CdPdTeO6 (P-31c) by r2SCAN+rVV10 → magnetic moment per formula unit 0.00 μB
Rb2TiCl5 (P4/mmm) by HSE06 (remark: another spin order may be lower) → magnetic moment 1.00 μB per formula unit
EuIr2P (R-3m) by r2SCAN → net moment 0.00 μB/formula unit
W3Fe (Cmmm) by HISS (remark: other calculations of this phase find no net moment) → total magnetic moment 2.46 μB/formula unit
K2CoO3 (Cmce) by HSE06 → magnetic moment 0.00 μB per formula unit
GaTe (I4/mmm) by r2SCAN+rVV10 → total magnetic moment per formula unit 0.00 μB
CaFeRuSi2 (I-4m2) by r2SCAN → total magnetic moment 2.27 μB per formula unit
Zr2TiCu3 (P4/mmm) by LDA → magnetic moment per formula unit 0.00 μB
EuIrP (P213) by r2SCAN → total magnetic moment 6.85 μB per formula unit
V5MoSi2 (P-4m2) by r2SCAN → magnetic moment 0.6 μB/formula unit
Ga4Sb3N (P-43m) by r2SCAN → net magnetic moment 0.00 μB per formula unit
CaMn2Ga3 (Cmcm) by PBE → net magnetic moment 0.00 μB/formula unit